[r²SCAN] Cd2TeO5 (Cmcm): G-modulus = 23 GPa, elastic modulus = 64 GPa
[r2SCAN+rVV10] monoclinic Cs5IF4 (No. 12): calculated E_g^dir (with SOC) = 3.80 eV
[r2SCAN + spin-orbit coupling] tetragonal SnAg2CaS4 (No. 121): thermopower S (undoped, a direction, 900 K) = -496 uV/K, c-axis Seebeck coefficient α_c (undoped, T = 900 K) = -612 uV/K
[HSE06] tetragonal Tc2LaBa2O6N (No. 139): calculated E_g = 2.1 eV
[r2SCAN+rVV10 with HSE06 band edges] CaSb2O6(11-20) [P-31m] deposited on Ca2Sn(100) [Pnma]: valence band offset (CaSb2O6 relative to Ca2Sn) = -3.76 eV, conduction band offset (CaSb2O6 relative to Ca2Sn) = 0.67 eV
[r²SCAN] hexagonal Ni6LiSi4 (No. 187): ρ = 6.00 g/cm³, energy above the lowest-energy combination of other phases = 8 meV atom⁻¹, atomisation energy per atom = 4.87 eV atom⁻¹, DOS at the Fermi level = 0.30 per eV per atom
[r²SCAN] orthorhombic Ga5Pd4Ca2 (No. 69): R at λ = 450 nm = 47 %, R at λ = 550 nm = 53 %, R at λ = 633 nm = 59 %, R at λ = 650 nm = 59 %
[r2SCAN+rVV10] C16H17ClN4OS (P-1): O-site V_zz = -15.4 ×10²¹ V/m², η of the EFG at O = 0.04, magnitude of C_Q(O) = 9.55 MHz, O NQR frequency ν_NQR (highest line) = 2.86 MHz, S-site V_zz = -23.3 ×10²¹ V/m², η of the EFG at S = 0.80